DFT results

* MnSO4 [Cmcm]: GGA-PBE E_f -1.40 eV atom⁻¹ [lab value: formation enthalpy = -254.6 kcal/mol (298 K, evaluated from literature data)]
* cubic Zn2Pb [Fm-3m]: DFT-LDA E_f 0.33 eV atom⁻¹